DFT results

BeO2 [Pa-3] was studied in MACE-MPA-0 (machine-learned potential), where its cell volume V (12 atoms) equals 86.63 Å³.
Sb2MoO6 [#41] was studied in PBEsol (remark: doubtful), where its cell volume V equals 496.4 Å³ and its number of atoms in the cell equals 36.